First-principles data

MgLa2Cu3Al4 (#115)
functional: LDA
enthalpy of formation: -0.32 eV per atom

Cs2ScInI4Br2 (#2)
functional: SevenNet-l3i5 (machine-learned potential)
enthalpy of formation: -1.47 eV per atom